CdPbS₂ (P4̄m2) by GGA-PBEsol (remark: doubtful: the cell is unstable against strain in DFT) => C11 60.15 GPa, C12 35.39 GPa, C13 46.01 GPa, C33 62.09 GPa, C44 -24.37 GPa